Calculated properties

compound & symmetry & method & result \\
\hline
Sr5Pd2Ga & I4/mcm & r²SCAN & size of the Ga NMR quadrupolar coupling C$_Q$ 0.351 MHz; highest-frequency Ga NQR line 0.175 MHz \\
Al$_3$PtLa$_2$ & P6$_3$/mmc & r²SCAN & size of the Al NMR quadrupolar coupling C$_Q$ 5.21 MHz; highest-frequency Al NQR line 1.43 MHz \\